DFT results

Compound; Space group; Case; Theory; Direction-averaged lattice contribution to the thermal conductivity at 300 K from Boltzmann transport theory at the r2SCAN level [W/(m·K)]; Lattice thermal conductivity along the least conductive direction at 300 K (r2SCAN) [W/(m·K)]; Lattice thermal conductivity anisotropy ratio κ_max/κ_min at 300 K (BTE, r2SCAN); Average phonon broadening relative to mode frequency at 300 K from the BTE with the r2SCAN functional [%]; Fraction of the phonon thermal conductivity carried by interband tunneling at 300 K (r2SCAN BTE) [%]
AlO3Rh; R3c, No. 161; temperature: 300; Boltzmann equation in r2SCAN; 36.47; 35.5; 1.09; 0.60; 0.58